Computed values

compound & space group & method & result \\
\hline
YHTe2 & P2_1/m, #11 & HSE06+D3 & volume of the conventional unit cell 242.1 Å³; number of formula units Z 2 \\
Fe6NO & R-3 & SevenNet-l3i5 (machine-learned potential) & volume of the conventional unit cell (hexagonal axes, Z = 3) 239.3 Å³ \\
Nd3Pt2 & R-3, #148 & r²SCAN & volume of the conventional unit cell (hexagonal axes, Z = 9) 1193 Å³ \\
ordered W0.5Mo0.5C & P-6, #174 & r²SCAN+SOC & volume of the conventional unit cell (12 atoms) 132.7 Å³ \\
GaInP2 & P3m1 & PET-OMat-S (machine-learned potential) & volume of the conventional unit cell 94.59 Å³; number of formula units Z 1 \\
Fe5Co & P-62m, #189 & MACE-MPA-0 (machine-learned potential) & volume of the conventional unit cell 70.42 Å³; number of atoms in the cell 6 \\
HgSnCl6 & R-3, #148 & r²SCAN+D3(BJ) & volume of the conventional unit cell (hexagonal axes, Z = 3) 595.8 Å³ \\
NaLiTiF6 & P312, #149 & r²SCAN+rVV10 & volume of the conventional unit cell 107.3 Å³; number of atoms in the cell 9; volume per atom 11.92 Å³ \\